[r2SCAN] Pd₄AgAl (No. 123): K_0 = 160 GPa